Calculated properties

r²SCAN with spin–orbit coupling predicts that holes in Ge3As2Te6 (space group R3m) (remark: The undoped crystal's own electrons and holes change the coefficient by 10 μV/K or more up to 10²⁰ per cm³ at 300 K, up to 10²⁰ at 600 K and up to 10²⁰ at 900 K, and the second set's often at heavier doping and lower temperature too. Those values hang on the overlap, and on giving electrons and holes the same relaxation time. r2SCAN can close a real gap. HSE06 gives these bands no gap) has a S at carrier concentration 1e+18 cm⁻³ and T = 900 K of 24 μV K⁻¹, a S at carrier concentration 1e+19 cm⁻³ and T = 900 K of 25 μV K⁻¹ and a S at carrier concentration 1e+20 cm⁻³ and T = 900 K of 34 μV K⁻¹.
r²SCAN with spin–orbit coupling gives electrons in MgCd2O3 (space group Cc) a S at carrier concentration 1e+18 cm⁻³ and T = 900 K of -442 μV K⁻¹, a S at carrier concentration 1e+19 cm⁻³ and T = 900 K of -256 μV K⁻¹ and a S at carrier concentration 1e+20 cm⁻³ and T = 900 K of -101 μV K⁻¹.